r2SCAN+rVV10 gives Cs3TlI4 [Im-3m, cubic] a computed bandgap of 3.12 eV. rev-vdW-DF2 gives GaBN2 [C2/m, monoclinic] a computed bandgap of 2.36 eV.